At the DFT-r2SCAN level, Eu2SiS4 [P2_1/m] shows a mh* (∥ b) of 26 m₀. At the r2SCAN+rVV10 level, Ag5GaBr8 [I-4m2] shows an in-plane (ab) hole effective mass of 1.6 m₀ and a hole effective mass along the c axis of 4.4 m₀. According to DFT-r2SCAN, β-HgCrO4 has a hole effective mass along the c axis of 1.4 m₀, a mh* (∥ b) of 1.8 m₀ and an effective mass of holes in the a direction of 2.4 m₀. At the r2SCAN+U level, K2NiSnO4 [C2] shows a hole mass 2° off the ab-plane normal of 1.3 m₀, a mh* (2° from a) of 5.7 m₀ and a mh* (∥ b) of 7.7 m₀. At the r2SCAN+rVV10 level, KAuI2 [R-3m] shows an in-plane (ab) hole effective mass of 3.4 m₀ and a hole effective mass along the c axis of 0.90 m₀. According to r2SCAN+rVV10, CsRbGeOSe2 [P-1] has a hole effective mass at 25° from [1−11] of 1.5 m₀, a hole effective mass at 13° from [10−1] of 5.0 m₀ and a hole effective mass at 15° from [111] of 18 m₀. According to r2SCAN+rVV10, Li2TlI2Br [P-4m2] has an in-plane (ab) hole effective mass of 0.78 m₀ and a hole effective mass along the c axis of 28 m₀. According to DFT-r2SCAN, RaSrTa2O7 [Immm] has an effective mass of holes in the a direction of 0.92 m₀ and a mh* (∥ b) of 13 m₀. According to DFT-r2SCAN, β-NaBH4 [P4_2/nmc] has an in-plane (ab) hole effective mass of 2.0 m₀ and a hole effective mass along the c axis of 4.6 m₀. According to r2SCAN+rVV10, Sr2CdBr6 [P-3] has an in-plane (ab) hole effective mass of 3.7 m₀ and a hole effective mass along the c axis of 2.2 m₀. At the r2SCAN+rVV10 level, IrAsCl2 [P3m1] shows an in-plane (ab) hole effective mass of 1.8 m₀ and a hole effective mass along the c axis of 2.5 m₀. According to r2SCAN+rVV10, C10H8CoN8O2 [P-1] has a hole effective mass at 2° from [011] of 2.1 m₀ and a hole effective mass at 8° from [01−1] of 12 m₀. According to r2SCAN+U, FeScF5 [P2_1/c] has a hole effective mass along the c axis of 22 m₀. According to r2SCAN+U, Sr2CeCrO6 [P21/c] has a mh* (∥ b) of 1.9 m₀ and an effective mass of holes in the a direction of 2.2 m₀. According to r2SCAN+rVV10, C10H10F2N2O4 [P2_1] has a mh* (∥ b) of 12 m₀. According to r2SCAN+rVV10, K2Na2US4 [C2/m] has a mh* (∥ b) of 39 m₀. At the r2SCAN+rVV10 level, AgAlGeSe4 [I-4] shows an in-plane (ab) hole effective mass of 1.3 m₀ and a hole effective mass along the c axis of 2.4 m₀. According to DFT-r2SCAN, LiAcMn2H8 [R-3] has an in-plane (ab) hole effective mass of 2.6 m₀ and a hole effective mass along the c axis of 13 m₀. According to r2SCAN+rVV10, In4SnSe8 [R3m] has an in-plane (ab) hole effective mass of 1.2 m₀ and a hole effective mass along the c axis of 1.4 m₀. At the DFT-r2SCAN level, Sr2Ge2S5 [P2_1/c] shows a mh* (20° from a) of 1.2 m₀, a hole mass 20° off the ab-plane normal of 1.4 m₀ and a mh* (∥ b) of 5.8 m₀. At the r2SCAN+rVV10 level, GdHoH2I4 [P-6m2] shows an in-plane (ab) hole effective mass of 1.4 m₀ and a hole effective mass along the c axis of 1.0 m₀. At the DFT-r2SCAN level, Cr(SH)S [Pnma] shows a mh* (∥ b) of 0.75 m₀, an effective mass of holes in the a direction of 1.2 m₀ and a hole effective mass along the c axis of 1.6 m₀. According to r2SCAN+rVV10, TlPb2NpBr8 [P2/m] has a hole effective mass at 12° from [101] of 5.5 m₀ and a hole effective mass at 13° from [10−1] of 21 m₀. According to DFT-r2SCAN, Cu2MgSiSe2S2 [C2] has a m* of holes at 19° from the c-axis of 1.1 m₀, a mh* (∥ b) of 1.2 m₀ and a hole effective mass at 19° from the a* axis of 1.3 m₀. At the r2SCAN+rVV10 level, C6H10N4O4 [P-1] shows an effective mass of holes at 15° to the b-axis of 5.2 m₀ and a mh* (7° from a) of 15 m₀. According to DFT-r2SCAN, YBi7Ti6O24 [P1] has an effective mass of holes at 4° to the b-axis of 2.8 m₀ and a mh* (4° from a) of 18 m₀. At the r2SCAN+U+rVV10 level, C4H8N2NiO6 [P2_1/c] shows a m* of holes at 13° from the c-axis of 7.4 m₀, a mh* (∥ b) of 22 m₀ and a hole effective mass at 13° from the a* axis of 34 m₀. According to DFT-r2SCAN, K3Lu(BO3)2 [Pnnm] has a hole effective mass along the c axis of 1.7 m₀, a mh* (∥ b) of 1.8 m₀ and an effective mass of holes in the a direction of 12 m₀. According to r2SCAN+rVV10, C11H13BrN2O2 [P2_1] has a mh* (∥ b) of 2.6 m₀. At the DFT-r2SCAN level, CaCu2S2 [Pnma] shows a mh* (∥ b) of 0.35 m₀, an effective mass of holes in the a direction of 2.4 m₀ and a hole effective mass along the c axis of 3.7 m₀. At the DFT-r2SCAN level, Ce2(CN2)N2 [P-3m1] shows an in-plane (ab) hole effective mass of 1.1 m₀. According to r2SCAN+U+rVV10, Na5VCl8 [Cmmm] has a mh* (∥ b) of 4.3 m₀ and an effective mass of holes in the a direction of 6.7 m₀.